Formula  Symmetry  System  Functional  Double donor level (2+/+) above E<sub>v</sub> [eV]  Double donor level (2+/+) below E<sub>c</sub> [eV]  Transition level (+/2-) above E<sub>v</sub> [eV]  Transition level (+/2-) below E<sub>c</sub> [eV]  Triple acceptor level (2-/3-) above E<sub>v</sub> [eV]  Triple acceptor level (2-/3-) below E<sub>c</sub> [eV]
calcite-type ScBO3  R-3c  B vacancy  r2SCAN with HSE06 band edges  1.45  4.85  2.44  3.86  2.75  3.55